vdW-DF3-opt2 run on monoclinic V9W2 in C2/m finished: unit-cell volume = 299.3 Å³, number of atoms in the cell = 22
r2SCAN+rVV10 run on monoclinic K2VSbSe2S3 in Pm finished: cell volume V (18 atoms) = 518.8 Å³